Simulation summary

r2SCAN meta-GGA run on NbP (P6̄m2) finished: phonon entropy S_ph(50 K) = 1.4 J/(mol K), phonon entropy S_ph(100 K) = 8.4 J/(mol K), phonon entropy S_ph(200 K) = 27.6 J/(mol K), phonon entropy S_ph(298 K) = 43.4 J/(mol K), phonon entropy S_ph(600 K) = 75.6 J/(mol K), phonon entropy S_ph(1000 K) = 100.4 J/(mol K)
r2SCAN meta-GGA run on Ca5TaN5 (Pbcm) finished: phonon entropy S_ph(50 K) = 12 J/(mol K), phonon entropy S_ph(100 K) = 55 J/(mol K), phonon entropy S_ph(200 K) = 154 J/(mol K), phonon entropy S_ph(298 K) = 236 J/(mol K), phonon entropy S_ph(600 K) = 406 J/(mol K), phonon entropy S_ph(1000 K) = 541 J/(mol K)
r2SCAN meta-GGA run on Na₅Er₄Si₄O₁₆F (I4̄) finished: phonon entropy S_ph(50 K) = 36 J/(mol K), phonon entropy S_ph(100 K) = 153 J/(mol K), phonon entropy S_ph(200 K) = 396 J/(mol K), phonon entropy S_ph(298 K) = 597 J/(mol K), phonon entropy S_ph(600 K) = 1032 J/(mol K), phonon entropy S_ph(1000 K) = 1389 J/(mol K)
r2SCAN meta-GGA run on SrCuSF (P4/nmm) finished: phonon entropy S_ph(50 K) = 15.6 J/(mol K), phonon entropy S_ph(100 K) = 46.0 J/(mol K), phonon entropy S_ph(200 K) = 97.2 J/(mol K), phonon entropy S_ph(298 K) = 132.8 J/(mol K), phonon entropy S_ph(600 K) = 200.0 J/(mol K), phonon entropy S_ph(1000 K) = 250.4 J/(mol K)